DFT results

PbCu2BeSe4 in No. 5 was studied in DFT (r2SCAN), where its cell volume equals 357.5 Å³, its number of atoms in the cell equals 16 and its volume per atom equals 22.34 Å³.
Hg4SeTe3 in No. 8 was studied in DFT (r2SCAN), where its cell volume equals 545.9 Å³, its number of formula units Z equals 2 and its volume per atom equals 34.12 Å³.
Sn4Ni2Ca3 in No. 12 was studied in DFT (r2SCAN), where its cell volume equals 428.3 Å³ and its number of formula units Z equals 2.
WC in No. 11 was studied in PET-OMat-S (machine-learned potential), where its cell volume (Z = 2) equals 46.63 Å³.
Sn2SrBaTe4 in No. 10 was studied in mBEEF, where its cell volume equals 296.4 Å³ and its number of formula units Z equals 1.
Within DFT (PBEsol), Al8Co4RhIr3 in No. 123 is found to have a cell volume of 198.4 Å³ and a number of formula units Z of 1.
Sc2ZnSe4 in No. 227 was studied in DFT (r2SCAN), where its cell volume equals 1331 Å³ and its number of atoms in the cell equals 56.
Within r2SCAN+U+rVV10, C2H12F4N2O2V in P21 is found to have a cell volume (Z = 2) of 361.6 Å³.